Computed values

Task: estimate the r²SCAN result for arsenic replacing oxygen in a-O₆₆.₆₇Hf₁₆.₆₇Si₁₆.₆₇ (averaged across sites, E_F - E_VBM = 0 eV, reservoirs: black arsenic and O₂ molecules) (remark: the same calculation in HSE06 failed its lab check; a learned potential made the glass).
Answer: formation energy (charge +1) 4.55 eV, formation energy (charge 0) 6.94 eV and formation energy (charge -1) 9.91 eV

Q: What does r²SCAN give for interstitial magnesium in a-O₆₆.₆₇Hf₃₃.₃₃ (site-averaged, E_F at VBM, referenced to hcp Mg) (remark: the same calculation in HSE06 failed its lab check; a learned potential made the glass)?
A: The formation energy (charge +2) is -6.57 eV, the formation energy (charge +1) is -2.85 eV and the formation energy (charge 0) is 0.97 eV.